{"compound": "TiHf7O16", "space_group": "P-1", "method": "r2SCAN meta-GGA", "volume [Å³ per atom]": 11.3}
{"compound": "Pt2La3Si2N3", "space_group": "I4/mmm", "method": "r2SCAN meta-GGA", "bulk modulus [GPa]": 151}
{"compound": "Aurivillius-phase Ti5Bi4Ca2O18", "method": "r2SCAN meta-GGA", "electrons per atom (filled shells, Bi 6s)": 1.8, "band centre from the valence band top (filled shells, Bi 6s) [eV]": -8.03, "electrons per atom (filled shells, Bi 6p)": 1.3, "band centre from the valence band top (filled shells, Bi 6p) [eV]": -3.60, "electrons per atom (filled shells, Ti 3d)": 2.0, "band centre from the valence band top (filled shells, Ti 3d) [eV]": -3.18}
{"compound": "Pb3GeO6", "space_group": "R-3", "method": "TASK", "mean electron mass [electron masses]": 2.93}